Within r2SCAN+rVV10, C$_{2}$H$_{12}$N$_{6}$O$_{8}$S$_{2}$Zn (I$\bar{4}$2d, tetragonal) is found to have an E_above_hull of 42 meV atom⁻¹, an atomization energy per atom of 4.15 eV/atom and a density of 2.01 g/cm3. γ′-V2O5 (Pnma) was studied in r²SCAN, where its E_above_hull equals 19 meV atom⁻¹, its atomization energy per atom equals 5.82 eV/atom and its density equals 3.13 g/cm3. Measurements on V2O5 (Pmmn) find a density of 3.36 g/cm³ (293 K). Measurements on V2O5 (orthorhombic, Pmmn) find a cohesive energy of 3802 kJ/mol (atomization energy at 0 K). Within r²SCAN, NaTl$_{3}$Mo$_{2}$O$_{8}$ (P$\bar{3}$m1, trigonal) is found to have an E_above_hull of 0.0 meV atom⁻¹, an atomization energy per atom of 4.77 eV/atom, a density of 6.39 g/cm3 and a formation enthalpy with spin-orbit coupling of -1.777 eV/atom. Within r2SCAN+rVV10, KLiPaS$_{3}$ (P2$_{1}$/m, monoclinic) is found to have an E_above_hull of 33 meV atom⁻¹, an atomization energy per atom of 4.85 eV/atom, a density of 4.02 g/cm3 and a formation enthalpy with spin-orbit coupling of -1.738 eV/atom. TlSrLaCuO$_{5}$ (P4mm, tetragonal) was studied in r2SCAN+U, where its E_above_hull equals 7 meV atom⁻¹, its density equals 7.55 g/cm3 and its formation enthalpy with spin-orbit coupling equals -2.184 eV/atom. Within r2SCAN+rVV10, Cs$_{3}$AgCu$_{2}$Cl$_{8}$ (C2/m, monoclinic) is found to have an E_above_hull of 39 meV atom⁻¹, an atomization energy per atom of 3.18 eV/atom and a density of 3.74 g/cm3. SnP$_{3}$O$_{9}$ (P$\bar{6}$c2, hexagonal) was studied in r²SCAN, where its E_above_hull equals 94 meV atom⁻¹, its atomization energy per atom equals 5.08 eV/atom, its density equals 2.92 g/cm3 and its formation enthalpy with spin-orbit coupling equals -2.081 eV/atom. Within r²SCAN, BiTa(P$_{2}$O$_{7}$)$_{2}$ (P2$_{1}$/c, monoclinic) is found to have an E_above_hull of 23 meV atom⁻¹, an atomization energy per atom of 5.55 eV/atom, a density of 3.99 g/cm3 and a formation enthalpy with spin-orbit coupling of -2.341 eV/atom. Within r2SCAN+rVV10, Rb$_{2}$GeOSe$_{2}$ (C2/m, monoclinic) is found to have an E_above_hull of 34 meV atom⁻¹, an atomization energy per atom of 3.67 eV/atom and a density of 3.87 g/cm3. Na$_{4}$AgAuAs$_{2}$ (C2/m, monoclinic) was studied in r²SCAN, where its E_above_hull equals 0.0 meV atom⁻¹, its atomization energy per atom equals 2.58 eV/atom, its density equals 5.03 g/cm3 and its formation enthalpy with spin-orbit coupling equals -0.537 eV/atom. Within r2SCAN+rVV10, Ba$_{8}$Bi$_{3}$PBr$_{4}$ (R$\bar{3}$m, rhombohedral) is found to have an E_above_hull of 53 meV atom⁻¹, an atomization energy per atom of 3.91 eV/atom, a density of 5.24 g/cm3 and a formation enthalpy with spin-orbit coupling of -1.718 eV/atom. Sc$_{3}$RhN (Cmcm, orthorhombic) was studied in r²SCAN, where its E_above_hull equals 99 meV atom⁻¹, its atomization energy per atom equals 5.68 eV/atom and its density equals 5.18 g/cm3. V$_{3}$O$_{4}$F$_{2}$ (Pmn2$_{1}$, orthorhombic) was studied in r2SCAN+U, where its E_above_hull equals 16 meV atom⁻¹ and its density equals 4.46 g/cm3. Ba2CoN2 (I4/mmm) was studied in r²SCAN, where its E_above_hull equals 24 meV atom⁻¹, its atomization energy per atom equals 4.25 eV/atom and its density equals 5.46 g/cm3. LaMgB$_{3}$O$_{7}$ (Cmme, orthorhombic) was studied in r²SCAN, where its E_above_hull equals 1 meV atom⁻¹, its atomization energy per atom equals 6.69 eV/atom and its density equals 4.66 g/cm3. SrCuBe$_{2}$F$_{8}$ (C2/m, monoclinic) was studied in r²SCAN, where its E_above_hull equals 44 meV atom⁻¹, its atomization energy per atom equals 4.95 eV/atom and its density equals 3.57 g/cm3.